BaSrAl4O8 (space group P1) by HSE06 → unit cell volume 201.9 Å³, number of formula units Z 1
CaCoOS (space group Cmc21) by r²SCAN+rVV10 → unit cell volume 262.5 Å³, number of atoms in the cell 16
nantokite (copper(I) chloride) by PBEsol → unit cell volume 148.5 Å³, number of atoms in the cell 8
Ba2Ca4Si3GeO14 (space group Pm, no. 6) by r2SCAN → unit cell volume 378.6 Å³, number of formula units Z 1
Fr2NiF6 (space group Fm-3m, no. 225) by HSE06 → unit cell volume (Z = 4) 776.0 Å³
Co7Cu (space group Imm2, no. 44) by MACE-MPA-0 (machine-learned potential) → unit cell volume 176.1 Å³, number of atoms in the cell 16
Zr3Co8Zn (space group R3m) by r2SCAN → unit cell volume (hexagonal axes) 484.6 Å³, number of formula units Z 3
NaTl-type lithium aluminide by PBEsol → unit cell volume (Z = 8) 252.4 Å³
TiSiC2 (space group R3m, no. 160) by PET-OMat-S+D3(BJ) (machine-learned potential) → unit cell volume (hexagonal axes, Z = 3) 139.7 Å³, volume per atom 11.64 Å³
Ca3Ga2Ge4 (space group C2/m, no. 12) by r2SCAN → unit cell volume (18 atoms) 399.4 Å³
zinc antimonite (space group Pnma, no. 62) by r²SCAN+rVV10 → unit cell volume (28 atoms) 426.2 Å³
(CO2)5(BCl3) (space group P1, no. 1) by r²SCAN+rVV10 → unit cell volume (19 atoms) 338.4 Å³
TaWSi4 (space group Cmmm, no. 65) by PET-OMAD-S (machine-learned potential) → unit cell volume 166.4 Å³, number of formula units Z 2
HfMoO5 (space group C2/c) by r2SCAN → unit cell volume (28 atoms) 453.3 Å³
ZrTi2Os3 (space group P-3m1, no. 164) by PBEsol → unit cell volume (Z = 1) 91.89 Å³
Mg2CuAgSb2 (space group P-4m2, no. 115) by PBEsol → unit cell volume (6 atoms) 126.3 Å³, volume per atom 21.05 Å³